DFT results

When Mn3CeBa4O12 [R-3m, no. 166] is calculated with r2SCAN+U and HSE06, the ε_∞ is 5.00, the lattice contribution to the static dielectric constant is 18.3, the index of refraction is 2.24, the birefringence δ is 0.201, the normal-incidence reflectivity from ε_∞ is 0.146 and the α_el is 38.3 Å³ per formula unit.

When InAgGeSe4 [I-4, no. 82] is calculated with r2SCAN and r2SCAN+rVV10, the ε_∞ is 7.09, the lattice contribution to the static dielectric constant is 2.94, the index of refraction is 2.66, the birefringence δ is 0.023, the normal-incidence reflectivity from ε_∞ is 0.206 and the α_el is 30.6 Å³ per formula unit.

When ZnCuYP2 [P3m1, no. 156] is calculated with hybrid DFT (HSE06), the ε_∞ is 13.3, the index of refraction is 3.65, the birefringence δ is 0.166, the normal-incidence reflectivity from ε_∞ is 0.324 and the α_el is 17.0 Å³ per formula unit.

We ran r2SCAN+U and HSE06 on Ti2MnSr3O9 [P-3m1, no. 164] and found that its ε_∞ is 5.52, its lattice contribution to the static dielectric constant is 70.0, its index of refraction is 2.35, its birefringence δ is 0.001, its normal-incidence reflectivity from ε_∞ is 0.162 and its α_el is 25.0 Å³ per formula unit.

When Sn3Sr4O10 [I4/mmm, no. 139] is calculated with hybrid DFT (HSE06), the ε_∞ is 3.61, the index of refraction is 1.90, the birefringence δ is 0.006, the normal-incidence reflectivity from ε_∞ is 0.096 and the α_el is 26.4 Å³ per formula unit.

We ran DFT (r2SCAN) on Ga2YLaO6 [R3, no. 146] and found that its ε_∞ is 4.41, its frequency of the lowest-lying optic mode at the zone centre is 118 cm⁻¹, its highest optical phonon frequency for q → 0 including the nonanalytic term is 712 cm⁻¹ and its mean polar phonon frequency is 187 cm⁻¹.

When Cd2SnSiAs4 [I-4] is calculated with r2SCAN and r2SCAN+rVV10, the ε_∞ is 12.6, the lattice contribution to the static dielectric constant is 2.64, the index of refraction is 3.55, the birefringence δ is 0.045, the normal-incidence reflectivity from ε_∞ is 0.314 and the α_el is 39.1 Å³ per formula unit.

When IrZrSb [F-43m, no. 216] is calculated with DFT (r2SCAN), the ε_∞ is 14.7, the lattice contribution to the static dielectric constant is 6.38, the index of refraction is 3.83, the birefringence δ is 0.000, the normal-incidence reflectivity from ε_∞ is 0.343 and the α_el is 12.4 Å³ per formula unit.

When TaSr3As3O [Pnma, no. 62] is calculated with hybrid DFT (HSE06), the ε_∞ is 6.49, the index of refraction is 2.55, the birefringence δ is 0.350, the normal-incidence reflectivity from ε_∞ is 0.190 and the α_el is 34.1 Å³ per formula unit.

When beta-Hg3K2Ge2S8 is calculated with hybrid DFT (HSE06), the ε_∞ is 4.86, the index of refraction is 2.20, the birefringence δ is 0.262, the normal-incidence reflectivity from ε_∞ is 0.141 and the α_el is 51.5 Å³ per formula unit.

When NpO2 [Fm-3m] is calculated with r2SCAN and HSE06, the ε_∞ is 5.10, the lattice contribution to the static dielectric constant is 14.3, the index of refraction is 2.26, the birefringence δ is 0.000, the normal-incidence reflectivity from ε_∞ is 0.149 and the α_el is 5.52 Å³ per formula unit.

When InBi2O4F [C2/m, no. 12] is calculated with hybrid DFT (HSE06), the ε_∞ is 5.08, the index of refraction is 2.25, the birefringence δ is 0.146, the normal-incidence reflectivity from ε_∞ is 0.149 and the α_el is 15.5 Å³ per formula unit.

When Ba3Se2S [C2/c, no. 15] is calculated with hybrid DFT (HSE06), the ε_∞ is 4.57, the index of refraction is 2.14, the birefringence δ is 0.001, the normal-incidence reflectivity from ε_∞ is 0.131 and the α_el is 27.2 Å³ per formula unit.

When LaCN2F [P21/m, no. 11] is calculated with DFT (r2SCAN), the ε_∞ is 4.02, the lattice contribution to the static dielectric constant is 9.30, the index of refraction is 2.01, the birefringence δ is 0.488, the normal-incidence reflectivity from ε_∞ is 0.112 and the α_el is 8.07 Å³ per formula unit.

We ran r2SCAN and HSE06 on IrSc3O7 [C2221, no. 20] and found that its ε_∞ is 5.59, its lattice contribution to the static dielectric constant is 21.5, its index of refraction is 2.36, its birefringence δ is 0.091, its normal-incidence reflectivity from ε_∞ is 0.165 and its α_el is 17.9 Å³ per formula unit.

When cubic hafnium tungstate is calculated with DFT (r2SCAN), the ε_∞ is 3.31, the lattice contribution to the static dielectric constant is 7.01, the index of refraction is 1.82, the birefringence δ is 0.000, the normal-incidence reflectivity from ε_∞ is 0.084 and the α_el is 20.0 Å³ per formula unit.

When Cu2CaSrF8 [I-4, no. 82] is calculated with hybrid DFT (HSE06), the ε_∞ is 2.24, the index of refraction is 1.50, the birefringence δ is 0.049, the normal-incidence reflectivity from ε_∞ is 0.040 and the α_el is 11.3 Å³ per formula unit.

When K2SnCl4·H2O [Pnma, no. 62] is calculated with hybrid DFT (HSE06), the ε_∞ is 2.84, the index of refraction is 1.69, the birefringence δ is 0.084, the normal-incidence reflectivity from ε_∞ is 0.065 and the α_el is 20.7 Å³ per formula unit.

We ran hybrid DFT (HSE06) on SnHgAg2Te2S2 [Fmm2, no. 42] and found that its ε_∞ is 9.09, its index of refraction is 3.01, its birefringence δ is 0.204, its normal-incidence reflectivity from ε_∞ is 0.252 and its α_el is 39.8 Å³ per formula unit.

When ZnBa2O3 [C2/c, no. 15] is calculated with hybrid DFT (HSE06), the ε_∞ is 3.66, the index of refraction is 1.91, the birefringence δ is 0.022, the normal-incidence reflectivity from ε_∞ is 0.098 and the α_el is 12.4 Å³ per formula unit.

We ran hybrid DFT (HSE06) on MoNa5O4N [Cmcm, no. 63] and found that its ε_∞ is 2.96, its index of refraction is 1.72, its birefringence δ is 0.018, its normal-incidence reflectivity from ε_∞ is 0.070 and its α_el is 14.1 Å³ per formula unit.

We ran hybrid DFT (HSE06) on CsMnF4·2H2O [C2/c, no. 15] and found that its ε_∞ is 2.16, its index of refraction is 1.47, its birefringence δ is 0.052, its normal-incidence reflectivity from ε_∞ is 0.036 and its α_el is 10.3 Å³ per formula unit.

When spinel Y2MgS4 [Fd-3m] is calculated with DFT (r2SCAN), the ε_∞ is 4.91, the lattice contribution to the static dielectric constant is 6.87, the index of refraction is 2.22, the birefringence δ is 0.000, the normal-incidence reflectivity from ε_∞ is 0.143 and the α_el is 23.4 Å³ per formula unit.

When β-silver vanadium trioxide [Cm, no. 8] is calculated with hybrid DFT (HSE06), the ε_∞ is 5.21, the index of refraction is 2.28, the birefringence δ is 0.136, the normal-incidence reflectivity from ε_∞ is 0.153 and the α_el is 8.69 Å³ per formula unit.